Simulation summary

crystal & symmetry & functional & result \\
\hline
InGaAsSb & Pmm2 & DFT (PBE) & unit-cell volume 119.4 Å³; number of formula units Z 1 \\
Na3Cr6Ag2O12 & P-1 & PBE+U & unit cell volume (23 atoms) 265.9 Å³ \\
Zr2Pt9Ge & P4/mmm & DFT (r2SCAN) & cell volume V (12 atoms) 191.3 Å³; volume per atom 15.94 Å³ \\
NbVO3F3 & C2 & r2SCAN+rVV10 & cell volume V (Z = 4) 558.4 Å³ \\
CuHV2O6 & R3 & DFT (PBEsol) & cell volume (hexagonal axes, Z = 3) 272.1 Å³; volume per atom 9.070 Å³ \\
Li2BaSrBi2 & C2/m & DFT (PBEsol) & volume of the conventional unit cell 362.4 Å³; number of formula units Z 2; volume per atom 30.20 Å³ \\
Ni2CuS6 & C2/m & rVV10 & cell volume V (18 atoms) 306.5 Å³ \\
CsAuO2 & Cmcm & hybrid DFT (HSE06) & cell volume 398.7 Å³; number of formula units Z 4; volume per atom 24.92 Å³ \\
InGa2Al2N5 & R3m & hybrid DFT (HSE06) & cell volume (hexagonal axes) 352.7 Å³; number of atoms in the cell 30 \\
cubic spinel ZnIn2O4 & - & DFT (PBEsol) & unit cell volume (56 atoms) 710.3 Å³; volume per atom 12.68 Å³ \\
Zr2MnRh & P4/mmm & DFT (r2SCAN) & cell volume V 71.72 Å³; number of atoms in the cell 4 \\
Ca3PtAl3Sn2 & P-62m & PET-OMAD-S (machine-learned potential) & unit cell volume (Z = 1) 197.6 Å³ \\